orthorhombic germanium selenide, Ga-for-Ge substitution
functional: HSE06
remark: further charges may be stable
E(−1/+1) - E<sub>VBM</sub>: 0.46 eV
E<sub>CBM</sub> - E(−1/+1): 0.90 eV

wurtzite-derived beryllium silicon nitride, interstitial Be
functional: HSE06
remark: further charges may be stable
E(+1/+2) - E<sub>VBM</sub>: 4.03 eV
E<sub>CBM</sub> - E(+1/+2): 2.48 eV
E(0/+1) - E<sub>VBM</sub>: 4.44 eV
E<sub>CBM</sub> - E(0/+1): 2.06 eV